amorphous aluminum hafnium oxide (Al0.74Hf0.26O1.63) / r2SCAN+rVV10 (remark: a learned potential made the glass) / harmonic specific heat at 100 K: 0.156 kJ/(kg K) / harmonic specific heat at 150 K: 0.259 kJ/(kg K) / harmonic specific heat at 200 K: 0.349 kJ/(kg K) / harmonic specific heat at 250 K: 0.422 kJ/(kg K) / harmonic specific heat at 300 K: 0.479 kJ/(kg K) / harmonic specific heat at 400 K: 0.556 kJ/(kg K)
Co-B-Fe-Y amorphous alloy (12 at.% B, 11 at.% Fe and 10 at.% Y, balance Co) / DFT-r2SCAN (remark: a learned potential made the glass) / harmonic specific heat at 100 K: 0.235 kJ/(kg K) / harmonic specific heat at 150 K: 0.314 kJ/(kg K) / harmonic specific heat at 200 K: 0.358 kJ/(kg K) / harmonic specific heat at 250 K: 0.384 kJ/(kg K) / harmonic specific heat at 300 K: 0.400 kJ/(kg K) / harmonic specific heat at 400 K: 0.418 kJ/(kg K)
a-Te-Sb (43 at.% Sb, balance Te) / r2SCAN+rVV10 (remark: a learned potential made the glass) / harmonic specific heat at 500 K: 0.198 kJ/(kg K) / harmonic specific heat at 600 K: 0.198 kJ/(kg K)
a-Fe-B-P (25 at.% B and 18 at.% P, balance Fe) / DFT-r2SCAN (remark: a learned potential made the glass) / harmonic specific heat at 100 K: 0.239 kJ/(kg K) / harmonic specific heat at 150 K: 0.352 kJ/(kg K) / harmonic specific heat at 200 K: 0.427 kJ/(kg K) / harmonic specific heat at 250 K: 0.477 kJ/(kg K) / harmonic specific heat at 300 K: 0.511 kJ/(kg K) / harmonic specific heat at 400 K: 0.552 kJ/(kg K)
amorphous lanthanum hafnium bismuth oxide (La0.5Hf0.4Bi0.1O1.7) / r2SCAN+rVV10 (remark: a learned potential made the glass) / harmonic specific heat at 500 K: 0.329 kJ/(kg K) / harmonic specific heat at 600 K: 0.337 kJ/(kg K)
amorphous Ge-doped SiO2 (11 cation % Ge) / r2SCAN+rVV10 (remark: a learned potential made the glass) / harmonic specific heat at 100 K: 0.250 kJ/(kg K) / harmonic specific heat at 150 K: 0.390 kJ/(kg K) / harmonic specific heat at 200 K: 0.508 kJ/(kg K) / harmonic specific heat at 250 K: 0.607 kJ/(kg K) / harmonic specific heat at 300 K: 0.690 kJ/(kg K) / harmonic specific heat at 400 K: 0.818 kJ/(kg K)
amorphous hafnium tantalum barium oxide (Hf0.61Ta0.31Ba0.08O2.075) / r2SCAN+rVV10 (remark: a learned potential made the glass) / harmonic specific heat at 500 K: 0.326 kJ/(kg K) / harmonic specific heat at 600 K: 0.337 kJ/(kg K)
a-ZTO (Sn:Zn = 65:35) / r2SCAN+rVV10 (remark: a learned potential made the glass) / harmonic specific heat at 100 K: 0.174 kJ/(kg K) / harmonic specific heat at 150 K: 0.256 kJ/(kg K) / harmonic specific heat at 200 K: 0.319 kJ/(kg K) / harmonic specific heat at 250 K: 0.367 kJ/(kg K) / harmonic specific heat at 300 K: 0.401 kJ/(kg K) / harmonic specific heat at 400 K: 0.445 kJ/(kg K)